{"formula": "Ag3PuI2Cl6", "sg": "#12", "xc": "r2SCAN+rVV10", "magnetic moment per atom [Bohr magnetons per atom]": 0.00}